Calculated properties

We ran DFT-r2SCAN on Hf2AuGa3 (Cm) and found that its interband ε2 (3 eV) is 16 and its interband ε2 (5 eV) is 14.

We ran DFT-r2SCAN on CrIr8 (I4/mmm, #139) and found that its interband ε2 (0.5 eV) is 146, its interband ε2 (0.75 eV) is 80, its interband ε2 (1 eV) is 58, its interband ε2 (1.25 eV) is 44, its interband ε2 (1.5 eV) is 38 and its interband ε2 (2 eV) is 43.

When ThCuAsO (P4/nmm, #129) is calculated with DFT-r2SCAN, the interband ε2 (3 eV) is 18 and the interband ε2 (5 eV) is 8.8.

We ran DFT-r2SCAN on Sr2Pd3CuSb4 (P-4m2, #115) and found that its interband ε2 (0.5 eV) is 64, its interband ε2 (0.75 eV) is 39, its interband ε2 (1 eV) is 30, its interband ε2 (1.25 eV) is 19, its interband ε2 (1.5 eV) is 11 and its interband ε2 (2 eV) is 6.0.

We ran DFT-r2SCAN on Y2Rh2Ir3B4 (Fmmm, #69) and found that its interband ε2 (0.5 eV) is 19, its interband ε2 (0.75 eV) is 18, its interband ε2 (1 eV) is 24, its interband ε2 (1.25 eV) is 29, its interband ε2 (1.5 eV) is 24 and its interband ε2 (2 eV) is 24.

When Ti2Nb3B6 (Cmmm, #65) is calculated with DFT-r2SCAN, the interband ε2 (0.5 eV) is 55, the interband ε2 (0.75 eV) is 46, the interband ε2 (1 eV) is 36, the interband ε2 (1.25 eV) is 30, the interband ε2 (1.5 eV) is 26 and the interband ε2 (2 eV) is 19.

When Ca2Zn6Al (P-3m1, #164) is calculated with DFT-r2SCAN, the interband ε2 (0.5 eV) is 86, the interband ε2 (0.75 eV) is 75, the interband ε2 (1 eV) is 62, the interband ε2 (1.25 eV) is 50, the interband ε2 (1.5 eV) is 29 and the interband ε2 (2 eV) is 13.

We ran DFT-r2SCAN on SrPtSnSi2 (I4mm, #107) and found that its interband ε2 (0.5 eV) is 48, its interband ε2 (0.75 eV) is 32, its interband ε2 (1 eV) is 29, its interband ε2 (1.25 eV) is 29, its interband ε2 (1.5 eV) is 16 and its interband ε2 (2 eV) is 15.

We ran DFT-r2SCAN on YZr2Ti2 (P4/mbm, #127) and found that its interband ε2 (0.5 eV) is 43, its interband ε2 (0.75 eV) is 35, its interband ε2 (1 eV) is 36, its interband ε2 (1.25 eV) is 37, its interband ε2 (1.5 eV) is 31 and its interband ε2 (2 eV) is 27.

We ran DFT-r2SCAN on La3Pd2Ge4 (C2/m, #12) and found that its interband ε2 (0.5 eV) is 40, its interband ε2 (0.75 eV) is 34, its interband ε2 (1 eV) is 28, its interband ε2 (1.25 eV) is 22, its interband ε2 (1.5 eV) is 18 and its interband ε2 (2 eV) is 14.

When MgPt2Ga (I4/mmm) is calculated with DFT-r2SCAN, the interband ε2 (3 eV) is 13 and the interband ε2 (5 eV) is 7.8.

We ran DFT-r2SCAN on BaAuZn (P-6m2) and found that its interband ε2 (0.5 eV) is 38, its interband ε2 (0.75 eV) is 31, its interband ε2 (1 eV) is 34, its interband ε2 (1.25 eV) is 24, its interband ε2 (1.5 eV) is 14 and its interband ε2 (2 eV) is 14.

We ran DFT-r2SCAN on ScZr2Al (P4/mmm, #123) and found that its interband ε2 (0.5 eV) is 64, its interband ε2 (0.75 eV) is 51, its interband ε2 (1 eV) is 39, its interband ε2 (1.25 eV) is 35, its interband ε2 (1.5 eV) is 32 and its interband ε2 (2 eV) is 22.

We ran DFT-r2SCAN on Ag6AuZn2 (C2/m) and found that its interband ε2 (0.5 eV) is 83, its interband ε2 (0.75 eV) is 41, its interband ε2 (1 eV) is 29, its interband ε2 (1.25 eV) is 15, its interband ε2 (1.5 eV) is 9.0 and its interband ε2 (2 eV) is 4.6.

We ran DFT-r2SCAN on Hf6Pd7Al16 (Fm-3m, #225) and found that its interband ε2 (3 eV) is 16 and its interband ε2 (5 eV) is 9.2.

We ran DFT-r2SCAN on LaFeCo2 (R-3m, #166) and found that its interband ε2 (3 eV) is 15 and its interband ε2 (5 eV) is 5.4.

We ran DFT-r2SCAN on Ti4GeC2Bi (P-6m2) and found that its interband ε2 (0.5 eV) is 61, its interband ε2 (0.75 eV) is 48, its interband ε2 (1 eV) is 23, its interband ε2 (1.25 eV) is 18, its interband ε2 (1.5 eV) is 19 and its interband ε2 (2 eV) is 19.

When Hf2ZrGe (Cmcm, #63) is calculated with DFT-r2SCAN, the interband ε2 (0.5 eV) is 34, the interband ε2 (0.75 eV) is 25, the interband ε2 (1 eV) is 24, the interband ε2 (1.25 eV) is 26, the interband ε2 (1.5 eV) is 26 and the interband ε2 (2 eV) is 23.

When La4C5 (Pbam) is calculated with DFT-r2SCAN, the interband ε2 (0.5 eV) is 29, the interband ε2 (0.75 eV) is 27, the interband ε2 (1 eV) is 16, the interband ε2 (1.25 eV) is 11, the interband ε2 (1.5 eV) is 10 and the interband ε2 (2 eV) is 8.3.

When L10 NiCu is calculated with DFT-r2SCAN, the interband ε2 (3 eV) is 11 and the interband ε2 (5 eV) is 5.3.

When Hf3AlO (Cmcm, #63) is calculated with DFT-r2SCAN, the interband ε2 (3 eV) is 13 and the interband ε2 (5 eV) is 7.1.

When La3NiSn7 (Amm2, #38) is calculated with DFT-r2SCAN, the interband ε2 (3 eV) is 14 and the interband ε2 (5 eV) is 7.3.

We ran DFT-r2SCAN on Sc3Au4Zn2 (Amm2) and found that its interband ε2 (0.5 eV) is 93, its interband ε2 (0.75 eV) is 46, its interband ε2 (1 eV) is 33, its interband ε2 (1.25 eV) is 24, its interband ε2 (1.5 eV) is 19 and its interband ε2 (2 eV) is 19.

We ran DFT-r2SCAN on YMg2Pt3 (P4/mmm, #123) and found that its interband ε2 (3 eV) is 7.2 and its interband ε2 (5 eV) is 6.5.